According to DFT (r2SCAN), PdAs₂ (Pnnm, No. 58) has a field gradient Vzz (As) of 6.29 ×10²¹ V/m², a field gradient's asymmetry (As) of 0.29, a quadrupole coupling size (As) of 47.3 MHz and a highest NQR line (As) of 24.0 MHz.

According to DFT (r2SCAN), MnIr₃ (Pmmn, No. 59) has a field gradient Vzz (Mn) of -0.50 ×10²¹ V/m², a quadrupole coupling size (Mn) of 3.99 MHz and a highest NQR line (Mn) of 1.17 MHz.

At the DFT (r2SCAN) level, NaGdGeO4 (Pnma) shows a field gradient Vzz (Na) of 1.18 ×10²¹ V/m², a field gradient's asymmetry (Na) of 0.27, a quadrupole coupling size (Na) of 2.96 MHz, a highest NQR line (Na) of 1.50 MHz, a field gradient Vzz (Gd) of 16.1 ×10²¹ V/m² and a field gradient's asymmetry (Gd) of 0.41.

According to DFT (r2SCAN), BaLa₂GeN₄ (Cmcm, No. 63) has a field gradient Vzz (Ba) of 10.2 ×10²¹ V/m², a field gradient's asymmetry (Ba) of 0.51, a quadrupole coupling size (Ba) of 58.4 MHz, a highest NQR line (Ba) of 30.5 MHz, a field gradient Vzz (La) of -2.88 ×10²¹ V/m² and a field gradient's asymmetry (La) of 0.34.

According to r2SCAN+U, Cu₂NiGeO₄ (Fmm2, No. 42) has a field gradient Vzz (Cu) of 3.13 ×10²¹ V/m², a field gradient's asymmetry (Cu) of 0.51, a quadrupole coupling size (Cu) of 16.6 MHz, a highest NQR line (Cu) of 8.68 MHz, a field gradient Vzz (Ni) of -8.95 ×10²¹ V/m² and a field gradient's asymmetry (Ni) of 0.28.

At the DFT (r2SCAN) level, LaPd8Pt4 (I4/mmm) shows a field gradient Vzz (La) of 1.50 ×10²¹ V/m², a field gradient's asymmetry (La) of 0.00, a quadrupole coupling size (La) of 7.48 MHz and a highest NQR line (La) of 1.60 MHz.

According to r2SCAN+U+rVV10, RbPbCo2Cl8 (R-3) has a field gradient Vzz (Rb) of 0.06 ×10²¹ V/m², a quadrupole coupling size (Rb) of 0.184 MHz, a highest NQR line (Rb) of 0.093 MHz, a field gradient Vzz (Pb) of -0.62 ×10²¹ V/m² and a field gradient's asymmetry (Pb) of 0.04.

According to r2SCAN+rVV10, Rb₂Mn₂USe₆ (C2/m, No. 12) has a field gradient Vzz (Rb) of -6.96 ×10²¹ V/m², a field gradient's asymmetry (Rb) of 0.18, a quadrupole coupling size (Rb) of 22.5 MHz, a highest NQR line (Rb) of 11.3 MHz, a field gradient Vzz (Mn) of 0.40 ×10²¹ V/m² and a field gradient's asymmetry (Mn) of 0.87.

At the DFT (r2SCAN) level, HfZr₂Ni₃PdAs₄ (Pm, No. 6) shows a field gradient Vzz (Hf) of -8.26 ×10²¹ V/m², a field gradient's asymmetry (Hf) of 0.47, a quadrupole coupling size (Hf) of 673 MHz and a highest NQR line (Hf) of 141 MHz.

At the DFT (r2SCAN) level, BaAgSi₂ (Cmcm, No. 63) shows a field gradient Vzz (Ba) of -1.65 ×10²¹ V/m², a field gradient's asymmetry (Ba) of 0.32, a quadrupole coupling size (Ba) of 9.41 MHz, a highest NQR line (Ba) of 4.78 MHz, a field gradient Vzz (Ag) of 2.85 ×10²¹ V/m² and a field gradient's asymmetry (Ag) of 0.62.

At the DFT (r2SCAN) level, La₄CoPd (C2/c, No. 15) shows a field gradient Vzz (Co) of 6.39 ×10²¹ V/m², a field gradient's asymmetry (Co) of 0.63, a quadrupole coupling size (Co) of 64.8 MHz, a highest NQR line (Co) of 13.3 MHz, a field gradient Vzz (Pd) of -5.43 ×10²¹ V/m² and a field gradient's asymmetry (Pd) of 0.48.

At the r2SCAN+rVV10 level, K₂CeI₄Br₂ (C2/m, No. 12) shows a field gradient Vzz (I) of 8.62 ×10²¹ V/m², a field gradient's asymmetry (I) of 0.72, a quadrupole coupling size (I) of 143 MHz, a highest NQR line (I) of 39.7 MHz, a field gradient Vzz (Br) of 4.94 ×10²¹ V/m² and a field gradient's asymmetry (Br) of 0.24.

At the DFT (r2SCAN) level, Mg₃Pt₃CuZn₂ (P6̄2m, No. 189) shows a field gradient Vzz (Mg) of 0.68 ×10²¹ V/m², a field gradient's asymmetry (Mg) of 0.12, a quadrupole coupling size (Mg) of 3.28 MHz, a highest NQR line (Mg) of 0.981 MHz, a field gradient Vzz (Cu) of 4.34 ×10²¹ V/m² and a field gradient's asymmetry (Cu) of 0.00.

At the DFT (r2SCAN) level, Mg2IrPd (P4/mmm) shows a field gradient Vzz (Mg) of 1.14 ×10²¹ V/m², a field gradient's asymmetry (Mg) of 0.84, a quadrupole coupling size (Mg) of 5.50 MHz, a highest NQR line (Mg) of 1.49 MHz, a field gradient Vzz (Pd) of 3.94 ×10²¹ V/m² and a field gradient's asymmetry (Pd) of 0.00.

According to DFT (r2SCAN), B19 WIr has a field gradient Vzz (W) of -13.7 ×10²¹ V/m² and a field gradient's asymmetry (W) of 0.45.

According to r2SCAN+rVV10, LiTlNpSe₃ (Cmcm, No. 63) has a field gradient Vzz (Li) of -0.067 ×10²¹ V/m², a field gradient's asymmetry (Li) of 0.46, a quadrupole coupling size (Li) of 0.065 MHz, a highest NQR line (Li) of 0.034 MHz, a field gradient Vzz (Tl) of 4.13 ×10²¹ V/m² and a field gradient's asymmetry (Tl) of 0.43.

According to DFT (r2SCAN), BaNiIrSi₂ (I4̄m2, No. 119) has a field gradient Vzz (Ba) of -10.1 ×10²¹ V/m², a field gradient's asymmetry (Ba) of 0.00, a quadrupole coupling size (Ba) of 57.9 MHz, a highest NQR line (Ba) of 28.9 MHz, a field gradient Vzz (Ni) of -0.69 ×10²¹ V/m² and a field gradient's asymmetry (Ni) of 0.00.

According to r2SCAN+rVV10, Li₂TlI₂Br (P4̄m2, No. 115) has a field gradient Vzz (Li) of -0.033 ×10²¹ V/m², a field gradient's asymmetry (Li) of 0.64, a quadrupole coupling size (Li) of 0.032 MHz, a highest NQR line (Li) of 0.017 MHz, a field gradient Vzz (Tl) of 0.29 ×10²¹ V/m² and a field gradient's asymmetry (Tl) of 0.00.

At the r2SCAN+rVV10 level, Cs4Y3PaS8 (R-3m) shows a field gradient Vzz (Y) of 2.34 ×10²¹ V/m² and a field gradient's asymmetry (Y) of 0.54.

At the DFT (r2SCAN) level, Ag2NiO2 (C2/m) shows a field gradient Vzz (O) of 2.33 ×10²¹ V/m², a field gradient's asymmetry (O) of 0.33, a quadrupole coupling size (O) of 1.44 MHz and a highest NQR line (O) of 0.424 MHz.

According to DFT (r2SCAN), Yb₂MnH₆ (Fm3̄m, No. 225) has a field gradient Vzz (Yb) of 0.00 ×10²¹ V/m², a field gradient Vzz (Mn) of 0.00 ×10²¹ V/m², a field gradient Vzz (H) of 0.68 ×10²¹ V/m², a field gradient's asymmetry (H) of 0.00, a quadrupole coupling size (H) of 0.047 MHz and a highest NQR line (H) of 0.035 MHz.

At the DFT (r2SCAN) level, Mg₅AgIn₂Ga₂ (P4/mbm, No. 127) shows a field gradient Vzz (Ga) of 4.49 ×10²¹ V/m², a field gradient's asymmetry (Ga) of 0.24, a quadrupole coupling size (Ga) of 18.6 MHz and a highest NQR line (Ga) of 9.37 MHz.

At the r2SCAN+U level, Co₃(BO₃)(PO₄) (Cm, No. 8) shows a field gradient Vzz (B) of 2.65 ×10²¹ V/m², a field gradient's asymmetry (B) of 0.08, a quadrupole coupling size (B) of 2.60 MHz and a highest NQR line (B) of 1.30 MHz.

At the DFT (r2SCAN) level, CeCrS₃ (Pnma, No. 62) shows a field gradient Vzz (Cr) of -2.33 ×10²¹ V/m², a field gradient's asymmetry (Cr) of 0.57, a quadrupole coupling size (Cr) of 8.47 MHz and a highest NQR line (Cr) of 4.46 MHz.

According to DFT (r2SCAN), Ca₂Cu₃Al₅ (Ibam, No. 72) has a field gradient Vzz (Ca) of 1.20 ×10²¹ V/m², a field gradient's asymmetry (Ca) of 0.07, a quadrupole coupling size (Ca) of 1.18 MHz and a highest NQR line (Ca) of 0.253 MHz.

At the DFT (r2SCAN) level, NbRhPt2 (P4/mmm) shows a field gradient Vzz (Nb) of -0.28 ×10²¹ V/m², a field gradient's asymmetry (Nb) of 0.00, a quadrupole coupling size (Nb) of 2.17 MHz, a highest NQR line (Nb) of 0.361 MHz, a field gradient Vzz (Rh) of -3.83 ×10²¹ V/m² and a field gradient's asymmetry (Rh) of 0.00.

At the r2SCAN+rVV10 level, CrVTe4 (C2/m) shows a field gradient Vzz (Cr) of -1.29 ×10²¹ V/m², a field gradient's asymmetry (Cr) of 0.63, a quadrupole coupling size (Cr) of 4.68 MHz, a highest NQR line (Cr) of 2.49 MHz, a field gradient Vzz (V) of 3.93 ×10²¹ V/m² and a field gradient's asymmetry (V) of 0.79.

At the DFT (r2SCAN) level, Ni5Sb (Cmme) shows a field gradient Vzz (Sb) of 3.35 ×10²¹ V/m², a field gradient's asymmetry (Sb) of 0.31, a quadrupole coupling size (Sb) of 44.0 MHz and a highest NQR line (Sb) of 12.9 MHz.

At the DFT (r2SCAN) level, Mg₂ZrPt (Cmcm, No. 63) shows a field gradient Vzz (Mg) of -1.52 ×10²¹ V/m², a field gradient's asymmetry (Mg) of 0.62, a quadrupole coupling size (Mg) of 7.31 MHz, a highest NQR line (Mg) of 2.06 MHz, a field gradient Vzz (Zr) of 11.8 ×10²¹ V/m² and a field gradient's asymmetry (Zr) of 0.39.

At the DFT (r2SCAN) level, Y2Ir2Ag (Immm) shows a field gradient Vzz (Y) of -6.13 ×10²¹ V/m², a field gradient's asymmetry (Y) of 0.60, a field gradient Vzz (Ag) of 16.1 ×10²¹ V/m² and a field gradient's asymmetry (Ag) of 0.50.

According to r2SCAN+U, Ca2YWO6 (C2/m) has a field gradient Vzz (W) of 12.5 ×10²¹ V/m² and a field gradient's asymmetry (W) of 0.31.

According to DFT (r2SCAN), ZrRh₄Zn₂Ga (P4/mmm, No. 123) has a field gradient Vzz (Ga) of 0.27 ×10²¹ V/m², a field gradient's asymmetry (Ga) of 0.00, a quadrupole coupling size (Ga) of 1.11 MHz and a highest NQR line (Ga) of 0.555 MHz.